Computed values

Crystal & Space group & Theory & Unit-cell volume [Å³] & Number of atoms in the cell \\
\hline
V2ZnHg3Ga2 & Fmmm & HSE06 hybrid DFT & 535.4 & 32 \\